DFT results

compound; symmetry; functional; result
Zn3Cs2GeSb4; C222; DFT-r2SCAN; "unit cell volume 633.4 Å³; number of formula units Z 2"
Hg4Ca3Po; R3m; DFT-r2SCAN; cell volume (hexagonal axes, 48 atoms) 1361 Å³
TaSnO3; Fd-3m; DFT-r2SCAN; unit-cell volume (80 atoms) 1176 Å³
GaAl3PAs3; Cm; DFT-PBE; unit cell volume (16 atoms) 366.0 Å³
Mn4Fe; I4/m; DFT-PBEsol; "unit cell volume (Z = 2) 105.8 Å³; volume per atom 10.58 Å³"
PdIn2; I4/mcm; TM; volume of the unit cell (12 atoms) 239.9 Å³
Al6TiZr; P-6m2; DFT-HSE06; "conventional cell volume 131.8 Å³; number of formula units Z 1"
Nb6C3Te5; Cm; DFT-PBE; "conventional cell volume 617.1 Å³; number of atoms in the cell 28"